Computed values

Compound  Symmetry  Functional  Remark  Result
NaGe3SbTe5  R3m  r²SCAN+rVV10  -  total magnetic moment 0.00 μB/formula unit
La3TiAl2O9  Cmmm  WC  another spin order may be lower  total magnetic moment 0.89 μB/formula unit
InCl  P4/nmm  r²SCAN+rVV10  -  total magnetic moment 0.00 μB per formula unit
TiSeS  F-43m  r²SCAN+rVV10  -  net magnetic moment 0.00 μB per formula unit
Mg7Pd  C2/m  r2SCAN  -  net magnetic moment per f.u. 0.00 μB
CsYBeSe3  Cmcm  r²SCAN+rVV10  -  net magnetic moment 0.00 μB per formula unit
palmierite-type Ba3Nb2O8  R-3m  r2SCAN  -  magnetic moment 0.00 μB/formula unit
Sc4Zr9S24  C2/m  r2SCAN  -  M_tot 0.00 μB per formula unit